Ga₄Cu₂Fe in I4/mmm, No. 139
functional: HSE
unit cell volume (14 atoms): 197.4 Å³

TiZrHfPb₃O₉ in Cm, No. 8
functional: GGA-PBE
volume of the unit cell (30 atoms): 424.1 Å³

YB₃C₃ in Cmme, No. 67
functional: r²SCAN
volume of the conventional unit cell (28 atoms): 296.2 Å³
volume per atom: 10.58 Å³

Ge₂InGaTe₅ in R3m, No. 160
functional: LDA
unit cell volume (hexagonal axes): 719.9 Å³
number of formula units Z: 3
volume per atom: 26.66 Å³